hexagonal ZrO, valence-band holes by r2SCAN with spin–orbit coupling (remark: The undoped crystal's own electrons and holes change the coefficient by 10 μV/K or more up to 10²⁰ per cm³ at 300 K, up to 10²¹ at 600 K and up to 10²¹ at 900 K, and the second set's often at heavier doping and lower temperature too. Those values hang on the overlap, and on giving electrons and holes the same relaxation time. r2SCAN can close a real gap. HSE06 gives these bands no gap) -> Seebeck coefficient at 300 K (doping 1e+18 per cm³) 9 μV/K, Seebeck coefficient at 300 K (doping 1e+19 per cm³) 11 μV/K, Seebeck coefficient at 300 K (doping 1e+20 per cm³) 21 μV/K, Seebeck coefficient at 300 K (doping 1e+21 per cm³) 25 μV/K
tetragonal lanthanum iron bromide (La₆FeBr₁₀) [P4₁, tetragonal] by r2SCAN+rVV10 -> energy above hull 0.0 meV/atom, cohesive energy 4.51 eV/atom, density 5.49 g/cm³
triclinic barium molybdenum nitride (Ba₂MoN₃) [P-1, triclinic] by r2SCAN meta-GGA -> nearest neighbours (Mo–N) 1.82 Å, nearest neighbours (Ba–N) 2.75 Å
monoclinic Sn₂HfSe₅Te [Cm, monoclinic] by r2SCAN+rVV10 -> lowest optical phonon at the zone centre (negative if imaginary) 35.87 cm⁻¹
orthorhombic magnesium zinc sulfide (MgZn₂S₃) [Imm2, orthorhombic], substitutional Eu impurity at the Zn site by r2SCAN with HSE06 band edges -> zero phonon line (electron capture at charge +1) 2.62 eV, relaxation energy (electron capture at charge +1) 0.24 eV, mean phonon energy (electron capture at charge +1) 37 meV, lower bound on the Huang Rhys factor (electron capture at charge +1) 6.5, classical barrier to nonradiative capture (electron capture at charge +1) 5.82 eV, emission peak if radiative (electron capture at charge +1) 2.37 eV
monoclinic Dy₂Tl₃SbTe₆ [C2/m, monoclinic] by r2SCAN+rVV10 shifted to the HSE06 gap -> refractive index at long wavelengths 3.56, electronic permittivity 12.7, refractive index at 589 nm 4.70, birefringence at long wavelengths 0.054, birefringence at 589 nm 0.852, onset of direct absorption at 1 per μm 1.55 eV
monoclinic rubidium neptunium hafnium sulfide (Rb₃Np₂HfS₆) [C2/m, monoclinic] by HSE06 hybrid DFT -> calculated band gap 0.00 eV
orthorhombic magnesium iridium boride (MgIr₄B₃) [Pmmm, orthorhombic] by r2SCAN meta-GGA -> plasma frequency 5.09 eV, rms Fermi velocity 6.66 ×10⁵ m/s, resistivity times mean free path 13.5 ×10⁻¹⁶ Ω m², lowest plasma frequency 3.40 eV, highest plasma frequency 6.18 eV, resistivity times mean free path along best axis 9.27 ×10⁻¹⁶ Ω m²
CdZn3Si2O8 [R-3m] by DFT (PBEsol) -> hole mass (harmonic mean over directions) 1.097 m_e, shear modulus (Hill average) 61.87 GPa, Young's modulus (Hill average) 167.6 GPa, elastic constant C11 287.4 GPa, elastic constant C12 147.1 GPa
calcium-ferrite-type Co₂CaO₄ by r2SCAN meta-GGA -> bulk modulus 217 GPa
triclinic NbSe₂IBr [P-1, triclinic] by r2SCAN+rVV10 -> nearest neighbours (Se–Se) 2.29 Å, nearest neighbours (Nb–Se) 2.61 Å, nearest neighbours (Nb–Br) 2.77 Å, nearest neighbours (Nb–I) 2.99 Å
trigonal Nd₂TeS₂ [P-3m1, trigonal], T/K = 600 by r2SCAN+rVV10 -> lattice thermal conductivity (a) 1.8 W/(m K), lattice thermal conductivity (b) 1.8 W/(m K), lattice thermal conductivity (c) 2.1 W/(m K)
monoclinic sodium copper titanium oxide (Na₅Cu₃Ti₄O₁₂) [C2/m, monoclinic] by r2SCANh -> calculated band gap 2.38 eV
LiGdP2S6 [P-1] by HSE06 hybrid DFT -> calculated band gap 3.26 eV
orthorhombic tantalum rhodium boride (TaRh₂B₄) [Immm, orthorhombic], +1.5% strain applied along the [001] axis by HSE06 hybrid DFT -> volume 9.4 Å³/atom
melt-quenched amorphous Ge₄₄Se₁₁Te₄₅ by r2SCAN+rVV10 (remark: a learned potential made the glass) -> density 5.31 g/cm³
tetragonal intermetallic Nb₂Al [P4₂/mnm, tetragonal] by r2SCAN meta-GGA -> mean phonon frequency (Nb) 166 cm-1, mean phonon frequency (Al) 297 cm-1
Mo₂GaC(0001) (P6₃/mmc)/CrCl₃(0001) (R-3) interface by r2SCAN+rVV10 with HSE06 band edges (remark: this method failed a lab check: a barrier's change between two metals on one substrate) -> electron barrier 0.902 eV, hole barrier 3.01 eV
orthorhombic AlZn₂O₂N [Cmc2₁, orthorhombic], missing Al atom, μ_i fixed by the host's decomposition phases by r2SCAN with HSE06 band edges (remark: further charges may be stable) -> formation energy with Fermi level in mid gap 6.09 eV
orthorhombic nickel aluminum boride (Ni₁₂AlB₅) [Immm, orthorhombic] by r2SCAN meta-GGA -> unscreened plasma energy of free electrons 2.56 eV, least unscreened plasma energy over polarisations 2.34 eV, lowest plasmon 21.57 eV, plasmonic quality −ε1/ε2 at 633 nm 0.26, sunlight absorbed by an opaque piece 36 %, daylight through a 10 nm film 23 %
double perovskite RuLa₂LiO₆ by r2SCAN meta-GGA -> mean Bader charge (Li) 0.90 e, mean Bader charge (La) 2.17 e, mean Bader charge (Ru) 2.06 e, mean Bader charge (O) -1.22 e
MoSi2-type CuHf₂ [I4/mmm, tetragonal], XPS Cu 2p signal, reference: copper, in space group 225 by r2SCAN meta-GGA -> binding energy from the Fermi level 933.23 eV, binding energy shift 0.53 eV, initial state part of the shift 0.75 eV, screening part of the shift -0.22 eV
C14H8CuF4N4O4 [P-1] by r2SCAN+rVV10 and HSE06 -> static dielectric constant 3.5
ZrNiCuSi2 [I-4m2], +2.4% uniaxial strain along [100] by DFT (PBEsol) -> lowest optical phonon at the zone centre (negative if imaginary) 154.4 cm⁻¹